| Crystal | Symmetry | Theory | Result |
|---|---|---|---|
| In8Te2Se3S3 | Pm | PBE+D3(BJ) | cell volume 472.4 Å³; number of formula units Z 1 |
| Lu2H2TeSe | P3m1 | r²SCAN | cell volume (12 atoms) 204.8 Å³; volume per atom 17.07 Å³ |
| Ti2ZrSi2 | P4/mbm | r²SCAN | cell volume 163.0 Å³; number of formula units Z 2 |
| HgMgSe2 | P-6m2 | PBE+D3(BJ) | cell volume (8 atoms) 234.1 Å³; volume per atom 29.26 Å³ |